| Formula | Space group | Functional | Remark | Magnetic moment [μB/formula unit] |
|---|---|---|---|---|
| Bi24HfSb7Se48 | Cm | r2SCAN+rVV10 | - | 0.00 |
| NaTaO2 | P63/mmc | r2SCAN | - | 0.00 |
| Ti3Pd5In | P4/mmm | r2SCAN | - | 0.00 |
| TiCo6Pt5 | Cmmm | r2SCAN+rVV10 | doubtful; another spin order may be lower | 11.57 |
| NaEu(SO4)2 | P21/m | r2SCAN | - | 6.0 |
| KReBr6 | R-3 | revTPSS | another spin order may be lower | 2.0 |
| Ca5CrN5 | C2/m | r2SCAN | - | 0.00 |
| BaPt4Sb6 | R-3 | r2SCAN+rVV10 | - | 0.00 |
| TiNbVAl | F-43m | r2SCAN | - | 1.0 |
| KPtSb2 | R3m | r2SCAN+rVV10 | - | 0.00 |
| YbNi4Tl | F-43m | r2SCAN | - | 0.84 |
| MnIrPt4Al2 | R-3m | PBE | another spin order may be lower | 4.16 |
| rock-salt ZnO | Fm-3m | r2SCAN+U | - | 0.00 |
| Ti2WO6 | P21/c | r2SCAN+U | - | 0.00 |
| NbRhCo4 | F-43m | r2SCAN+rVV10 | - | 7.19 |
| MoCr | Pm-3m | PBE | - | 0.00 |
| LaCoGe3 | I4mm | PBEsol | - | 0.00 |
| CrAuPd6 | P4/mmm | optB88-vdW | not the ground state | 2.8 |
| Ru2VGe | Fm-3m | r2SCAN | the magnetic order is undecided | 1.0 |
| W2Cr2P3N | P3m1 | r2SCAN | another spin order may be lower | 3.61 |
| O1-LiTiS2 | - | r2SCAN | - | 0.89 |
| FePd2Cu | P4/mmm | r2SCAN | - | 0.00 |
| Rb2O2 | Immm | r2SCAN | - | 0.00 |
| Sr8CoIrAu2 | I4/mmm | r2SCAN+SOC | another spin order may be lower | 0.80 |